First-principles data

Crystal	Space group	Functional	Result
LiGaSnSe4	Ama2, No. 40	DFT (r2SCAN)	effective mass of electrons 0.18 m₀
BaLuLiTe3	P2_1/m, No. 11	PET-MAD-S 1.6+D3(BJ) (machine-learned potential)	softest optical mode frequency at q = 0 (negative if unstable) 38.40 cm^-1
Na3NpV2Se6	C2/m, No. 12	hybrid DFT (HSE06)	computed smallest direct gap 0.13 eV
SrAu6Zn6	Immm, No. 71	DFT (r2SCAN)	Sr 4d partial density of states at the Fermi level per eV per Sr atom 0.47; Au 5d partial density of states at the Fermi level per eV per Au atom 0.054; Zn 3d partial density of states at the Fermi level per eV per Zn atom 0.007